Calculated properties

formula & symmetry & method & result \\
\hline
Ba2Cu2Se3 & Imm2 & r2SCAN & unit cell volume 3436 Å³; number of formula units Z 16 \\
InB$_{7}$N$_{8}$ & Cm, monoclinic & PBE+D3(BJ) & unit-cell volume (32 atoms) 362.2 Å³ \\
K6MgTe4 & P63mc & r2SCAN+rVV10 & unit cell volume 865.7 Å³; number of formula units Z 2 \\
MnPdAs & P-62m, hexagonal & r2SCAN & unit cell volume (Z = 3) 145.3 Å³; volume per atom 16.14 Å³ \\
AuSi4 & Ccce & optB88-vdW & unit cell volume 338.6 Å³; number of formula units Z 4 \\
TiP-type zirconium monoarsenide & P6$_{3}$/mmc, hexagonal & MACE-MPA-0 (machine-learned potential) & cell volume V 164.2 Å³; number of formula units Z 4 \\
niobium diphosphide & C2/m, monoclinic & PBEsol & volume of the conventional unit cell 187.4 Å³; number of formula units Z 4 \\
In$_{4}$NSb$_{3}$ & P3m1, trigonal & PET-OMat-S (machine-learned potential) & volume of the conventional unit cell (8 atoms) 249.9 Å³; volume per atom 31.23 Å³ \\
Au3Pb & Pm-3m & EAM (force field) & unit cell volume 80.27 Å³; number of atoms in the cell 4; volume per atom 20.07 Å³ \\
Cu7Al & P2/m & PET-OMAD-S (machine-learned potential) & unit cell volume (8 atoms) 93.66 Å³ \\
BaZr$_{6}$S$_{8}$ & R-3, rhombohedral & PBE & unit-cell volume (hexagonal axes, Z = 3) 1092 Å³ \\
LaF & P42/mmc & r2SCAN & unit-cell volume (Z = 2) 95.64 Å³; volume per atom 23.91 Å³ \\